## monoclinic Ag3SnI2F6 in No. 12
r²SCAN results
Ag 4d electron count per atom (filled states): 9.8
EF-referenced center of mass of the occupied Ag 4d partial DOS: -2.50 eV
Sn 5s electron count per atom (filled states): 0.5
EF-referenced center of mass of the occupied Sn 5s partial DOS: -7.55 eV
Sn 5p electron count per atom (filled states): 0.7
EF-referenced center of mass of the occupied Sn 5p partial DOS: -5.15 eV

## trigonal CdHfCl6 in No. 163
r2SCAN+rVV10 results
Cd 4d electron count per atom (filled states): 10
centre of gravity of the occupied Cd 4d states with respect to the top of the valence band: -6.42 eV
Hf 5d electron count per atom (filled states): 2.4
Cl 3p electron count per atom (filled states): 5.4
centre of gravity of the occupied Cl 3p states with respect to the top of the valence band: -1.42 eV

## La3Ni8Zn in R3m
r²SCAN results
Zn 3d electron count per atom (filled states): 9.9
EF-referenced center of mass of the occupied Zn 3d partial DOS: -7.44 eV

## cubic La3Sn in No. 221
r²SCAN results
Sn 5p electron count per atom (filled states): 2.9
EF-referenced center of mass of the occupied Sn 5p partial DOS: -1.86 eV

## tetragonal HfPd2Zn in No. 123
r²SCAN results
Hf 5d electron count per atom (filled states): 2.9
EF-referenced center of mass of the occupied Hf 5d partial DOS: -3.22 eV
Pd 4d electron count per atom (filled states): 9.3
EF-referenced center of mass of the occupied Pd 4d partial DOS: -3.88 eV
Zn 3d electron count per atom (filled states): 10
EF-referenced center of mass of the occupied Zn 3d partial DOS: -7.63 eV

## hexagonal perovskite RbMgH3 in No. 194
r²SCAN results
Rb 4p electron count per atom (filled states): 6.0
centre of gravity of the occupied Rb 4p states with respect to the top of the valence band: -10.03 eV
H 1s electron count per atom (filled states): 1.7
centre of gravity of the occupied H 1s states with respect to the top of the valence band: -1.69 eV

## triclinic Bi5O7F in No. 2
r2SCAN+rVV10 results
F 2p electron count per atom (filled states): 5.7
centre of gravity of the occupied F 2p states with respect to the top of the valence band: -3.23 eV

## monoclinic Na3Y2MnS6 in No. 12
r²SCAN results
Y 4d electron count per atom (filled states): 1.8
Mn 3d electron count per atom (filled states): 5.2
centre of gravity of the occupied Mn 3d states with respect to the top of the valence band: -3.36 eV
S 3p electron count per atom (filled states): 4.9
centre of gravity of the occupied S 3p states with respect to the top of the valence band: -2.42 eV

## KNd2NbO6 in C2/m
r²SCAN results
K 3p electron count per atom (filled states): 5.9
centre of gravity of the occupied K 3p states with respect to the top of the valence band: -11.98 eV
Nd 5d electron count per atom (filled states): 1.2
centre of gravity of the occupied Nd 5d states with respect to the top of the valence band: -2.27 eV
Nb 4d electron count per atom (filled states): 2.6
centre of gravity of the occupied Nb 4d states with respect to the top of the valence band: -3.32 eV

## Ti2MoZn in P4/mmm
r²SCAN results
Ti 3d electron count per atom (filled states): 3.0
EF-referenced center of mass of the occupied Ti 3d partial DOS: -1.45 eV
Mo 4d electron count per atom (filled states): 5.7
EF-referenced center of mass of the occupied Mo 4d partial DOS: -1.66 eV
Zn 3d electron count per atom (filled states): 9.9
EF-referenced center of mass of the occupied Zn 3d partial DOS: -7.19 eV

## orthorhombic LaPtO3 in No. 57
r²SCAN results
O 2p electron count per atom (filled states): 4.8
centre of gravity of the occupied O 2p states with respect to the top of the valence band: -3.19 eV

## C14H17N3O2 in P-1
r2SCAN+rVV10 results
C 2p electron count per atom (filled states): 2.7
centre of gravity of the occupied C 2p states with respect to the top of the valence band: -4.50 eV
H 1s electron count per atom (filled states): 0.6
centre of gravity of the occupied H 1s states with respect to the top of the valence band: -5.01 eV
O 2p electron count per atom (filled states): 4.7
centre of gravity of the occupied O 2p states with respect to the top of the valence band: -3.60 eV

## LaMgPdAg in R3m
r²SCAN results
Ag 4d electron count per atom (filled states): 9.8
EF-referenced center of mass of the occupied Ag 4d partial DOS: -5.44 eV

## Ca4Sn5Ge2 in P2/m
r²SCAN results
Sn 5s electron count per atom (filled states): 1.6
EF-referenced center of mass of the occupied Sn 5s partial DOS: -7.13 eV
Sn 5p electron count per atom (filled states): 3.1
EF-referenced center of mass of the occupied Sn 5p partial DOS: -2.51 eV
Ge 4s electron count per atom (filled states): 1.5
EF-referenced center of mass of the occupied Ge 4s partial DOS: -8.78 eV

## cubic MnFeIrGa in No. 216
r²SCAN results
Mn 3d electron count per atom (filled states): 5.6
EF-referenced center of mass of the occupied Mn 3d partial DOS: -2.77 eV
Fe 3d electron count per atom (filled states): 6.8
EF-referenced center of mass of the occupied Fe 3d partial DOS: -2.16 eV
Ir 5d electron count per atom (filled states): 8.1
EF-referenced center of mass of the occupied Ir 5d partial DOS: -3.38 eV

## orthorhombic Ce3Pt3InSn2 in No. 38
r²SCAN results
Sn 5p electron count per atom (filled states): 2.7
EF-referenced center of mass of the occupied Sn 5p partial DOS: -2.90 eV

## cubic W3Al in No. 223
r²SCAN results
W 5d electron count per atom (filled states): 5.0
EF-referenced center of mass of the occupied W 5d partial DOS: -3.01 eV
Al 3p electron count per atom (filled states): 2.4
EF-referenced center of mass of the occupied Al 3p partial DOS: -3.86 eV

## monoclinic KTlO in No. 12
r²SCAN results
K 3p electron count per atom (filled states): 5.9
centre of gravity of the occupied K 3p states with respect to the top of the valence band: -13.71 eV
Tl 6s electron count per atom (filled states): 1.5
centre of gravity of the occupied Tl 6s states with respect to the top of the valence band: -4.52 eV
Tl 6p electron count per atom (filled states): 1.0
centre of gravity of the occupied Tl 6p states with respect to the top of the valence band: -1.79 eV

## tetragonal Ba2MgAu3Ga4 in No. 115
r²SCAN results
Ga 4p electron count per atom (filled states): 2.6
EF-referenced center of mass of the occupied Ga 4p partial DOS: -2.38 eV

## tetragonal BaRhCuSb2 in No. 129
r²SCAN results
Sb 5s electron count per atom (filled states): 1.7
EF-referenced center of mass of the occupied Sb 5s partial DOS: -9.58 eV
Sb 5p electron count per atom (filled states): 3.8
EF-referenced center of mass of the occupied Sb 5p partial DOS: -3.04 eV

## orthorhombic RbNaPdSb2 in No. 63
r2SCAN+rVV10 results
Sb 5p electron count per atom (filled states): 3.8
EF-referenced center of mass of the occupied Sb 5p partial DOS: -2.46 eV

## orthorhombic CaAu2Al in No. 62
r²SCAN results
Au 5d electron count per atom (filled states): 9.7
EF-referenced center of mass of the occupied Au 5d partial DOS: -5.12 eV
Al 3p electron count per atom (filled states): 2.8
EF-referenced center of mass of the occupied Al 3p partial DOS: -3.22 eV

## trigonal CrPaSiO6 in No. 163
r2SCAN+U results
Cr 3d electron count per atom (filled states): 4.0
centre of gravity of the occupied Cr 3d states with respect to the top of the valence band: -2.46 eV
Pa 6d electron count per atom (filled states): 1.5
centre of gravity of the occupied Pa 6d states with respect to the top of the valence band: -4.27 eV
Pa 5f electron count per atom (filled states): 1.5
centre of gravity of the occupied Pa 5f states with respect to the top of the valence band: -2.33 eV

## K4Ge(P2S6)2 in C2/c
r2SCAN+rVV10 results
S 3p electron count per atom (filled states): 4.6
centre of gravity of the occupied S 3p states with respect to the top of the valence band: -2.13 eV

## La2EuSi2 in P4/mbm
r²SCAN results
La 5d electron count per atom (filled states): 2.1
EF-referenced center of mass of the occupied La 5d partial DOS: -1.64 eV
La 4f electron count per atom (filled states): 0.1
EF-referenced center of mass of the occupied La 4f partial DOS: -1.22 eV
Eu 5d electron count per atom (filled states): 1.5
EF-referenced center of mass of the occupied Eu 5d partial DOS: -1.86 eV

## K2TlAlO4 in I-4
r²SCAN results
K 3p electron count per atom (filled states): 6.0
centre of gravity of the occupied K 3p states with respect to the top of the valence band: -11.81 eV
Tl 6s electron count per atom (filled states): 0.8
centre of gravity of the occupied Tl 6s states with respect to the top of the valence band: -5.07 eV
Tl 6p electron count per atom (filled states): 0.8
centre of gravity of the occupied Tl 6p states with respect to the top of the valence band: -2.17 eV

## tetragonal NbPd12Ga3 in No. 123
r²SCAN results
Nb 4d electron count per atom (filled states): 3.9
EF-referenced center of mass of the occupied Nb 4d partial DOS: -3.32 eV
Pd 4d electron count per atom (filled states): 9.3
EF-referenced center of mass of the occupied Pd 4d partial DOS: -2.87 eV
Ga 4s electron count per atom (filled states): 1.2
EF-referenced center of mass of the occupied Ga 4s partial DOS: -6.35 eV

## monoclinic SrBeF4 in No. 14
r²SCAN results
F 2p electron count per atom (filled states): 5.7
centre of gravity of the occupied F 2p states with respect to the top of the valence band: -1.39 eV

## CdC7H2O6·3H2O in P1
r²SCAN results
Cd 4d electron count per atom (filled states): 10
centre of gravity of the occupied Cd 4d states with respect to the top of the valence band: -5.77 eV
H 1s electron count per atom (filled states): 0.4
centre of gravity of the occupied H 1s states with respect to the top of the valence band: -6.40 eV
C 2p electron count per atom (filled states): 2.4
centre of gravity of the occupied C 2p states with respect to the top of the valence band: -5.33 eV

## hexagonal LaRh3 in No. 194
r²SCAN results
La 5d electron count per atom (filled states): 2.1
EF-referenced center of mass of the occupied La 5d partial DOS: -2.54 eV
La 4f electron count per atom (filled states): 0.2
EF-referenced center of mass of the occupied La 4f partial DOS: -1.73 eV
Rh 4d electron count per atom (filled states): 8.2
EF-referenced center of mass of the occupied Rh 4d partial DOS: -2.43 eV

## hexagonal Sr3Zn2Al4 in No. 187
r²SCAN results
Zn 3d electron count per atom (filled states): 10
EF-referenced center of mass of the occupied Zn 3d partial DOS: -7.30 eV
Al 3p electron count per atom (filled states): 2.8
EF-referenced center of mass of the occupied Al 3p partial DOS: -1.83 eV

## Li3VCl6 in C2
r2SCAN+U results
V 3d electron count per atom (filled states): 3.4
centre of gravity of the occupied V 3d states with respect to the top of the valence band: -1.87 eV
Cl 3p electron count per atom (filled states): 5.6
centre of gravity of the occupied Cl 3p states with respect to the top of the valence band: -2.37 eV